[r²SCAN] triclinic LiH3As2O7 (P-1): ρ = 2.88 g/cc, formation energy with respect to competing phases = 44 meV/atom, crystal binding energy relative to isolated atoms = 3.96 eV per atom
[HSE06+BSE] monoclinic CH4N2Se (P21/c), constrained to the CH4N2S lattice: Eb (lowest direct exciton) = 1.698 eV, refractive index at λ = 589 nm from the Bethe–Salpeter equation = 1.902
[r²SCAN] orthorhombic BeSnN2 (Pna21): electron density-of-states effective mass = 0.23 m_0, CB effective density of states at 300 K = 2.8e+18 per cm³, energy difference between the first and second conduction bands = 1.86 eV, mh = 0.96 m_0, effective hole mass for density of states calculations = 1.2 m_0, Nv at 300 K = 3.3e+19 per cm³
[r²SCAN] monoclinic K2C2O4·H2O (C2/c): magnitude of the H quadrupole coupling constant = 0.223 MHz, highest H NQR frequency = 0.174 MHz, C-site Vzz = 3.88 ×10²¹ V/m², EFG asymmetry parameter η at the C site = 0.22
[r2SCAN+rVV10] amorphous As18Te55Se27 (remark: a learned potential made the glass): mass density = 5.261 g/cc, modulus of elasticity = 18.394 GPa, average coordination number = 2.303, mean bond length = 2.643 Å, energy of formation ΔEf = 0.073 eV per atom
[r²SCAN] BaSrSiO3(CN2) (R3c): V/N = 17 A^3/atom
[r2SCAN+rVV10] NaI (110) (Fm-3m)/Se (10-10) (P3121) junction: W_sep = 0.193 J/m^2, minimum interfacial distance = 3.07 Å, interface dipole Δ = 0.0663 eV
[r2SCAN+rVV10] r-BN, T = 300 K: third-order force as a percentage of the second-order force for classical thermal displacements = 9, percent of heat-carrying phonon scattering due to four-phonon processes = 8, 100 × κC/(κP + κC) = 0.00
[r²SCAN] monoclinic Sr2IrSn2 (C2/m): G-modulus = 23.7 GPa, modulus of elasticity = 61.7 GPa, Poisson ratio (ν) = 0.30, ρ = 7.02 g/cc, bulk modulus = 50.6 GPa, universal anisotropy index A^U = 0.34
[r2SCAN with spin–orbit coupling] orthorhombic CsLi2Cl3 (Pbcn), conduction-band electrons: S at carrier concentration 1e+18 cm⁻³ and T = 600 K = -473 μV K⁻¹, S at carrier concentration 1e+19 cm⁻³ and T = 600 K = -278 μV K⁻¹, S at carrier concentration 1e+20 cm⁻³ and T = 600 K = -111 μV K⁻¹
[r²SCAN] trigonal MgCd2O3 (P-3m1), T = 300 K: phononic part of the thermal conductivity = 6.4 W/m-K, isotope-pure lattice thermal conductivity (LTC) = 6.5 W/m-K, lattice contribution to the thermal conductivity with 100 nm grains = 4.7 W/m-K, lattice thermal diffusivity αL = 2.1 mm²/s, volumetric heat capacity at constant volume = 2.99 MJ/(m³ K), heat-capacity-weighted mean anharmonic linewidth relative to frequency (%) = 3.5
[r²SCAN] monoclinic CaMnTe2O8 (C2/m) (remark: doubtful: two programs disagree under PBEsol): lowest q = 0 optical phonon frequency ν_opt (minus sign if imaginary) = 98.00 1/cm
[r²SCAN] cubic Ni3MoTe4 (P-43m): intraband plasma frequency = 1.89 eV, root-mean-square Fermi velocity = 2.22 ×10⁵ m/s, resistivity–mean free path product (ρλ) = 34.0 ×10⁻¹⁶ Ω m², spin polarisation of the current = -21 %
[r²SCAN] trigonal BaMg2Cl6 (P-31m): G-modulus = 13 GPa, modulus of elasticity = 35 GPa
[r2SCAN+D4] CdSiP2 (I-42d) (remark: doubtful: it includes the strain energy of another functional's geometry): enthalpy of formation = -0.3 eV per atom; vs experiment: formation enthalpy -108.8 kJ/mol
[r2SCAN+rVV10] tetragonal Ag2BeSnSe4 (I-42m): E_above_hull = 54 meV/atom, crystal binding energy relative to isolated atoms = 3.46 eV per atom, ρ = 5.68 g/cc, formation energy per atom including spin-orbit coupling = -0.394 eV per atom
[r2SCAN+rVV10] triclinic Tl3(SeH)4 (P-1): enthalpy of formation = -0.1 eV per atom
[r²SCAN] Ba3VO6 (Cmc21), Cs substituting for Ba (7-fold site), 16.7% Cs (remark: doubtful): highest spin magnetic moment among all atomic sites = 0.713 Bohr magnetons
[r2SCAN+rVV10] triclinic C7H6Cl2O3S (P-1): Pugh's ductility index (B/G) = 3.45, longitudinal elastic wave velocity (vl) = 3.36 km s⁻¹, vt = 1.53 km s⁻¹, average sound speed v_avg = 1.73 km s⁻¹, Debye temperature θD = 225 K, minimum lattice thermal conductivity = 0.69 W/m-K
[LDA] cubic LiZrCoGe (F-43m), neutral Ge on the Li site, 32-site supercell: theoretical maximum bandgap in the neighbourhood of the Fermi energy = 0.544 eV, theoretical energy of the lowest unoccupied state relative to the highest occupied state = 0.000 eV
[r²SCAN] trigonal Be17P7N3S2 (P321): enthalpy of formation = -0.5 eV per atom
[r2SCAN+DMFT at 600 K with a fixed double counting, paramagnetic] Rb6Ti7Te14 (P-3): DMFT bandgap Eg in the PM phase = 0.0 eV, largest DMFT instantaneous local moment m_inst along the spin quantisation axis = 1.60 Bohr magnetons, largest long-lived local moment of the paramagnet along a single axis from dynamical mean-field theory = 0.70 Bohr magnetons
[r²SCAN] SrCa6Mg (Amm2): total magnetic moment per atom = 0.1 μ_B/atom
[r2SCAN with HSE06 band edges] scheelite-type SrMoO4 (I41/a), Nb replacing Mo (remark: further charges may be stable): no-phonon line energy for electron trapping by the defect in charge state 0 = 3.52 eV, relaxation energy E_rel (electron capture, initial charge 0) = 1.06 eV, mean phonon energy Eph for capture of an electron by the 0 charge state = 58 meV, Huang–Rhys factor S (lower bound, electron capture, q = 0) = 18.2, classical barrier for nonradiative electron capture in the 0 charge state = 1.42 eV, luminescence band maximum for radiative capture of an electron by the defect with charge 0 = 2.45 eV